Crystal, Space group, System, Functional, Longest Co–X distance (X = first-shell neighbor) [Å], Strain averaged over the two transverse directions [%]
monoclinic CoMn2S2O4, No. 8, -0.8% uniaxial strain along [010], r2SCAN+rVV10, 1.902, 0.221